crystal & space group & theory & result \\
\hline
YOBr & P4/nmm & r2SCAN+D3(BJ) & cell volume V (6 atoms) 120.8 Å³ \\
AgNb & P4/nmm, #129 & PBEsol & unit cell volume 137.2 Å³; number of atoms in the cell 8; volume per atom 17.15 Å³ \\
TiZrHf₂Se₈ & C2/m, #12 & r2SCAN+D3(BJ) & cell volume V 588.0 Å³; number of formula units Z 2 \\
TaTi & P3̄m1, #164 & PBE & unit cell volume (Z = 2) 72.26 Å³ \\
ordered Cs₀.₅K₀.₅LiTe & P4mm, #99 & MACE-MPA-0 (machine-learned potential) & volume of the unit cell (6 atoms) 204.8 Å³ \\
Ca₂FeC₆N₆ & P3̄1m, #162 & r2SCAN+rVV10 & volume of the unit cell 231.2 Å³; number of formula units Z 1 \\
ZnCu₃LiSi₂S₇ & Cc, #9 & HSE06 & volume of the unit cell 1032 Å³; number of formula units Z 4 \\
C₆H₆Br₃N & P2₁/m, #11 & r2SCAN+rVV10 & cell volume (32 atoms) 436.8 Å³; volume per atom 13.65 Å³ \\
Rb3Ba5TiNb3O15(O2) & P1 & r2SCAN & volume of the conventional unit cell 529.2 Å³; number of formula units Z 1 \\
GaInCuLiO₄ & P3m1, #156 & revPBE+D3(BJ)+U & volume of the conventional unit cell (8 atoms) 99.06 Å³; volume per atom 12.38 Å³ \\
Au₂PtCd₃ & P4/mmm, #123 & PBEsol & conventional cell volume (6 atoms) 106.4 Å³ \\
ordered CaZn₂Ga₁.₅Al₀.₅ & P4̄m2, #115 & r2SCAN & volume of the conventional unit cell (10 atoms) 187.6 Å³ \\
FeCoGa & P-3m1 & r2SCAN & cell volume V (6 atoms) 71.76 Å³ \\
Pb3GeTe4 & P4/mmm & PBEsol & unit cell volume 252.9 Å³; number of atoms in the cell 8 \\
LiGaS2 & Pna21 & r2SCAN+rVV10 & conventional cell volume 316.5 Å³; number of formula units Z 4; volume per atom 19.78 Å³ \\
Cu₃PtYLa₃ & Pmm2, #25 & r2SCAN+rVV10 & cell volume V 191.1 Å³; number of formula units Z 1; volume per atom 23.89 Å³ \\